Simulation summary

With r²SCAN, we obtain for tetragonal Na4SnS4 (#114) a density of 2.64 g/cm³, an energy above competing phases of -32 meV/atom and a cohesive energy of 3.30 eV/atom. In the lab, Na4SnS4 (P-421c) shows a density of 2.64 g/cm³ (tetragonal, directly measured).